First-principles data

Calculations on RbNa3Ga4Se6 [C2/m] with r2SCAN+rVV10 shifted to the HSE06 gap yield a calculated absorption onset relative to the band gap of 0.15 eV, an E_onset (direct absorption, α = 10/μm) of 3.12 eV, a direct contribution to the absorption coefficient at 589 nm of 0.00 per μm and a theoretical maximum power conversion efficiency of a 0.5 μm thick solar cell from direct absorption of 15.8 %.